{"formula": "Ni4VHf3", "sg": "#123", "xc": "DFT (PBEsol)", "magnetic moment [μB per atom]": 0.2}
{"formula": "Al7Cu2Mg3", "sg": "#166", "xc": "r2SCAN meta-GGA", "mean Bader charge (Mg) [e]": 1.57, "mean Bader charge (Cu) [e]": -2.45, "mean Bader charge (Al) [e]": 0.03}
{"formula": "HgNa2Te", "sg": "#225", "xc": "r2SCAN+rVV10", "calculated band gap [eV]": 1.1}
{"formula": "Np2LaNa3Se6", "sg": "#12", "xc": "r2SCAN+rVV10", "magnetisation [T]": 0.29}
{"formula": "AuLa3C", "sg": "#12", "xc": "r2SCAN meta-GGA", "nearest neighbours (La–C) [Å]": 2.54, "nearest neighbours (La–Au) [Å]": 3.15}
{"formula": "Mg3Sb2", "sg": "P-3m1", "xc": "r2SCAN+rVV10", "electron effective mass [electron masses]": 0.26}
{"formula": "Mn2V6Ti", "sg": "#12", "case": "(100) facet, 8.8 Å thick", "xc": "r2SCAN meta-GGA", "density of states within about 0.2 eV of the Fermi level [states/eV per atom]": 1.199}
{"formula": "half-Heusler RuVSb", "case": "Mn incorporated on the Ru sublattice, 1 of 8 replaced", "xc": "r2SCAN meta-GGA", "remark": "doubtful", "lattice constant a [Å]": 6.004, "mean distance from the doped site to its 8 nearest neighbours [Å]": 2.575, "change in volume per atom [%]": -0.164}
{"formula": "Ni2MgCa3", "sg": "#12", "xc": "r2SCAN+rVV10", "mean Bader basin volume (Ca) [Å³]": 23.7, "mean Bader basin volume (Mg) [Å³]": 17.4, "mean Bader basin volume (Ni) [Å³]": 35.7}
{"formula": "AsS2", "sg": "#4", "case": "N incorporated on the S sublattice, Wyckoff position 2a (0.32, 0.51, 0.98)", "xc": "r2SCAN+rVV10 with HSE06 band edges", "emission width at 300 K (electron capture at charge 0) [eV]": 0.37}
{"formula": "SnTiHf2C4", "sg": "#156", "xc": "DFT (PBEsol)", "bulk modulus [GPa]": 151}
{"formula": "SiB3", "sg": "#74", "case": "As incorporated on the Si sublattice, Wyckoff site 8i, x = 0.23, y = 0.25, z = 0.56", "xc": "r2SCAN with HSE06 band edges", "unpaired electrons (charge +1)": 0.00, "unpaired electrons (charge 0)": 1}
{"formula": "TaW", "sg": "#227", "xc": "HSE06 hybrid DFT", "remark": "doubtful", "mean Fermi velocity [10⁵ m/s]": 7.526}
{"formula": "Fe6CoPt5", "sg": "Immm", "xc": "r2SCAN meta-GGA", "volume [Å³ per atom]": 14}
{"formula": "InZn2Sc", "sg": "#123", "xc": "r2SCAN meta-GGA", "electrons per atom (filled shells, In 5p)": 3.0, "band centre from the Fermi level (filled shells, In 5p) [eV]": -2.88}
{"formula": "FeMnCaP2", "sg": "#119", "case": "(001) facet, Ca termination above P", "xc": "r2SCAN meta-GGA", "work function [eV]": 2.5}
{"formula": "Sr4LaO10B3", "sg": "#8", "case": "T/K = 300", "xc": "r2SCAN meta-GGA", "frequency below which heat is carried in 100 nm grains (50%) [cm-1]": 70, "frequency below which heat is carried in 100 nm grains (90%) [cm-1]": 201}
{"formula": "LaCa3Ge2", "sg": "#26", "xc": "DFT (PBEsol)", "bulk modulus [GPa]": 41}
{"formula": "Sr2GeSe4", "sg": "Ama2", "case": "Ni on Ge's site", "xc": "r2SCAN+rVV10 with HSE06 band edges", "emission width at 300 K (electron capture at charge 0) [eV]": 0.38}
{"formula": "Y8Ge3AsTe3", "sg": "R-3m", "xc": "r2SCAN+rVV10", "interband ε2 (0.5 eV)": 25, "interband ε2 (0.75 eV)": 8.9, "interband ε2 (1 eV)": 8.9, "interband ε2 (1.25 eV)": 8.8, "interband ε2 (1.5 eV)": 11, "interband ε2 (2 eV)": 12}
{"formula": "ReCoRa2O6", "sg": "#225", "xc": "HSE06 hybrid DFT", "sizes of the largest moments within atomic spheres (Co) [μB]": 2.67, "sizes of the largest moments within atomic spheres (Re) [μB]": 0.43}
{"formula": "AgLaCa2F8", "sg": "#123", "case": "temperature: 300", "xc": "r2SCAN meta-GGA", "lattice thermal conductivity along c at 300 K by the Boltzmann equation in r2SCAN [W/(m K)]": 2.80}
{"formula": "Al2SrGe2", "sg": "#164", "xc": "HSE06 + spin-orbit coupling", "undoped conductivity over relaxation time (a, 300 K) [×10¹⁸ per Ω m s]": 7.5, "undoped conductivity over relaxation time (a, 600 K) [×10¹⁸ per Ω m s]": 13, "undoped conductivity over relaxation time (a, 900 K) [×10¹⁸ per Ω m s]": 20, "undoped conductivity over relaxation time (c, 300 K) [×10¹⁸ per Ω m s]": 2.3, "undoped conductivity over relaxation time (c, 600 K) [×10¹⁸ per Ω m s]": 4.1, "undoped conductivity over relaxation time (c, 900 K) [×10¹⁸ per Ω m s]": 6.6}
{"formula": "La8Sb3PTe4", "sg": "#166", "xc": "r2SCAN+rVV10", "absorption of a small sphere in water (400 to 700 nm) [μm²/μm³]": 9.5, "absorption of a small sphere in water (700 to 1350 nm) [μm²/μm³]": 15}
{"formula": "CuZnP2O7", "sg": "P21/c", "xc": "r2SCAN+U", "energy above hull [meV/atom]": 0.0, "density [g/cm³]": 4.22}
{"formula": "Pm-3m Ni3Si(100) on top of Cmc21 Ca3Ti2O7(100)", "xc": "r2SCAN+rVV10", "remark": "this method failed a lab check: work of separation", "work of separation [J/m²]": 1.55}
{"formula": "Ga2Si2O7", "sg": "#14", "case": "antisite Si on the Ga sublattice, in the growth environment that most promotes this defect", "xc": "r2SCAN with HSE06 band edges", "remark": "further charges may be stable", "formation energy with Fermi level at valence band top (charge +1) [eV]": -2.46, "formation energy with Fermi level at valence band top (charge 0) [eV]": 2.18}
{"formula": "CuNiCo", "sg": "#107", "xc": "DFT (PBEsol)", "density of states within about 0.2 eV of the Fermi level [states/eV per atom]": 0.916, "mean Fermi velocity [10⁵ m/s]": 3.118, "spin polarisation near the Fermi level [%]": -62.98, "largest spin moment on one atom [μB]": 1.614, "energy relative to the P4/nmm structure [meV/atom]": 53.50}
{"formula": "Y5HfAs6", "sg": "C2/m", "xc": "r2SCAN meta-GGA", "field gradient Vzz (Hf) [×10²¹ V/m²]": 0.52, "field gradient's asymmetry (Hf)": 0.09, "quadrupole coupling size (Hf) [MHz]": 42.0, "highest NQR line (Hf) [MHz]": 9.00}
{"formula": "DyLi3Sb2", "sg": "#164", "case": "Mg incorporated on the Li sublattice, Wyckoff position 2d (1/3, 2/3, 0.15)", "xc": "HSE06 hybrid DFT", "remark": "4f levels left out", "transition level above valence band (+1/0) [eV]": 0.12, "transition level below conduction band (+1/0) [eV]": 0.00}
{"formula": "SrCaAl4O8", "sg": "Imm2", "xc": "r2SCAN meta-GGA", "elastic constant (C11) [GPa]": 166, "elastic constant (C12) [GPa]": 54.2, "elastic constant (C13) [GPa]": 44.7, "elastic constant (C22) [GPa]": 195, "elastic constant (C23) [GPa]": 76.1, "elastic constant (C33) [GPa]": 169}
{"formula": "Ru3SrO9", "sg": "#11", "case": "(010) facet, a half layer of SrO3 termination above 3 O", "xc": "r2SCAN meta-GGA", "outer atoms move out from slab middle (Sr) [Å]": 0.04}